## YSc$_{2}$N$_{3}$ (C2/m)
GGA-PBE results
volume of the conventional unit cell (Z = 4): 302.1 Å³

## NaMnAs (P4/nmm)
r²SCAN results
unit cell volume (Z = 2): 122.6 Å³
volume per atom: 20.43 Å³

## BaH$_{2}$ (P6$_{3}$/mmc)
SevenNet-l3i5+D3(BJ) (machine-learned potential) results
unit-cell volume (6 atoms): 100.4 Å³

## Mg$_{6}$Cd$_{2}$Sn (P-62m)
r²SCAN results
unit cell volume (9 atoms): 197.5 Å³

## Rb$_{2}$PdP$_{2}$ (Cmcm)
r²SCAN results
cell volume (20 atoms): 579.0 Å³

## Si$_{4}$GeSn$_{3}$ (P2)
HSE results
cell volume: 203.6 Å³
number of formula units Z: 1

## MgO (Pm-3n)
r²SCAN results
volume of the conventional unit cell (Z = 6): 172.6 Å³

## Hg2ZnSSe2 (Cm)
SevenNet-l3i5 (machine-learned potential) results
conventional cell volume (12 atoms): 323.6 Å³

## CuRhNi$_{2}$Al$_{2}$ (Amm2)
r²SCAN results
conventional cell volume: 146.5 Å³
number of atoms in the cell: 12

## C27H41NO8S (P1)
r2SCAN+rVV10 results
conventional cell volume (78 atoms): 668.5 Å³

## Lu$_{2}$Fe$_{14}$Co$_{3}$ (R-3m)
r²SCAN results
unit cell volume (hexagonal axes, Z = 3): 759.8 Å³

## TaAlN$_{2}$ (P-6)
PET-OMat-S (machine-learned potential) results
unit-cell volume: 129.1 Å³
number of formula units Z: 3

## ZrTaC$_{2}$ (P4/mmm)
GGA-PBEsol results
cell volume (Z = 1): 46.99 Å³
volume per atom: 11.75 Å³

## 3R-MoS2 (R3m)
rev-vdW-DF2 results
volume of the conventional unit cell (hexagonal axes): 160.0 Å³
number of atoms in the cell: 9

## beryl (Be$_{3}$Al$_{2}$Si$_{6}$O$_{18}$)
r²SCAN results
unit-cell volume: 677.4 Å³
number of atoms in the cell: 58

## YRu$_{4}$As$_{12}$ (Im-3)
r²SCAN results
cell volume: 618.7 Å³
number of atoms in the cell: 34

## beta-Sc
GGA-PBE results
unit cell volume (2 atoms): 49.56 Å³

## epsilon-Cu$_{3}$Sb
GGA-PBEsol results
unit-cell volume (8 atoms): 115.0 Å³

## NiCu$_{4}$P$_{2}$ (Ibam)
r2SCAN+rVV10 results
volume of the conventional unit cell (Z = 4): 331.0 Å³
volume per atom: 11.82 Å³

## Y$_{6}$InAgZn$_{4}$ (I4/mmm)
GGA-PBEsol results
volume of the conventional unit cell: 544.7 Å³
number of formula units Z: 2

## Mg$_{2}$HgSTe$_{2}$ (Imm2)
PBEsol+D3(BJ) results
unit cell volume: 347.9 Å³
number of formula units Z: 2

## YTiVIr$_{2}$ (F222)
r²SCAN results
cell volume V (Z = 4): 370.4 Å³

## LaGaAsF (P4/nmm)
r²SCAN results
unit cell volume (Z = 2): 165.3 Å³

## FeNi$_{2}$ (Fd-3m)
MACE-MPA-0 (machine-learned potential) results
unit cell volume (24 atoms): 289.1 Å³
volume per atom: 12.05 Å³

## La2Bi2O7 (Fd-3m)
r²SCAN results
cell volume V (88 atoms): 1393 Å³
volume per atom: 15.83 Å³

## NiPd$_{3}$Ga$_{2}$ (Ibam)
r²SCAN results
unit cell volume (24 atoms): 343.9 Å³
volume per atom: 14.33 Å³

## Y$_{2}$Ir$_{2}$Co (Immm)
PET-OMat-S (machine-learned potential) results
unit cell volume (Z = 2): 194.8 Å³

## Ba8Zr3Sb4O24 (I4/mmm)
r²SCAN results
volume of the conventional unit cell: 1143 Å³
number of formula units Z: 2
volume per atom: 14.65 Å³

## Cu$_{3}$AgZn$_{2}$Si$_{2}$S$_{8}$ (P1)
PET-OMat-S+D3(BJ) (machine-learned potential) results
unit cell volume (Z = 1): 292.5 Å³
volume per atom: 18.28 Å³

## Sb$_{3}$Te$_{2}$Se$_{2}$ (C2/m)
r2SCAN+rVV10 results
cell volume: 427.6 Å³
number of atoms in the cell: 14

## CuNbO$_{3}$ (R-3c)
GGA-PBE results
volume of the unit cell (hexagonal axes): 338.4 Å³
number of atoms in the cell: 30

## Fr2MgSeS (Ima2)
MS-PBEl results
cell volume V: 777.4 Å³
number of atoms in the cell: 20